crystal, space group, system, method, workfunction [eV]
Sc3Cu2, P4/mmm, "(101) surface, 12.6 Å film", r2SCAN meta-GGA, 3.6
Ni2ScSi2(0 0 1) slab, I4/mmm, "outermost layer Sc, subsurface Si", r2SCAN meta-GGA, 3.2
Ru2Zr3Y2(5 1 0) slab, C2/c, -, r2SCAN meta-GGA, 3.5
Rh5ScY4(1 1 0) slab, P4/mmm, "outermost layer Rh5ScY4, subsurface Rh5ScY4", r2SCAN meta-GGA, 3.6
Sn2HgLa(2 1 2) slab, P4/mmm, -, r2SCAN meta-GGA, 3.7
Rh3Ru(0001) slab, P6_3/mmc, 8.6 Å thick film, rev-vdW-DF2, 5.5